When Fe5CoPd4 (Pmmm) is calculated with EAM (force field), the cell volume V is 130.2 Å³ and the number of formula units Z is 1.
When In2AlP3 (P1) is calculated with GGA-PBEsol, the conventional cell volume is 283.2 Å³ and the number of atoms in the cell is 12.
When Ba3InO4F (I4/mcm) is calculated with SevenNet-l3i5 (machine-learned potential), the unit cell volume (Z = 4) is 684.8 Å³.
When NiAu30ZnTl16As4P28 (Pm) is calculated with r2SCAN meta-GGA, the cell volume V is 1724 Å³, the number of formula units Z is 1 and the volume per atom is 21.55 Å³.
When PdCuSn (I4/mmm) is calculated with r2SCAN meta-GGA, the volume of the unit cell is 199.4 Å³ and the number of atoms in the cell is 12.
We ran HSE06 hybrid DFT on Pt2CuIn (P4/mmm) and found that its unit cell volume (4 atoms) is 61.83 Å³.
We ran PET-OMat-S (machine-learned potential) on MgSbS2I (C2/m) and found that its conventional cell volume is 521.1 Å³ and its number of atoms in the cell is 20.
When bismuth (P63mc) is calculated with r2SCAN+rVV10, the unit-cell volume is 148.3 Å³ and the number of atoms in the cell is 4.
When InGaO3 (R3m) is calculated with HSE06 hybrid DFT, the unit-cell volume (hexagonal axes, 15 atoms) is 172.2 Å³.
We ran MACE-MPA-0 (machine-learned potential) on Ga3PAsBi (Imm2) and found that its conventional cell volume (12 atoms) is 305.1 Å³.
We ran SevenNet-l3i5 (machine-learned potential) on MgZnHg2Te4 (I-4) and found that its volume of the conventional unit cell is 550.5 Å³ and its number of formula units Z is 2.
When Na3BrI2 (Imm2) is calculated with PET-OMAD-S (machine-learned potential), the unit cell volume (12 atoms) is 488.6 Å³.
When VMnP2 (Pmc21) is calculated with r2SCAN meta-GGA, the cell volume (8 atoms) is 108.1 Å³.
When hexagonal lanthanum oxide is calculated with DFT-LDA, the unit cell volume (Z = 1) is 79.06 Å³.
When YInCu2Te4 (P2/m) is calculated with r2SCAN+D3(BJ)-ATM, the conventional cell volume is 220.9 Å³ and the number of atoms in the cell is 8.
When Mg2Sn2P3As (C2) is calculated with r2SCAN meta-GGA, the unit cell volume is 410.3 Å³ and the number of formula units Z is 2.